First-principles data

1. Cu1 In1 Ni2 (space group I4/mmm): PBEsol unit cell volume (8 atoms) 102.0 Å³
2. B2 Ba1 O6 Pb1 (space group R-3): PBEsol cell volume V (hexagonal axes) 410.2 Å³, number of formula units Z 3, volume per atom 13.67 Å³